DFT results

Ga₂In₂N₃Sb [Pm, No. 6] by r²SCAN -> unit-cell volume (Z = 1) 136.4 Å³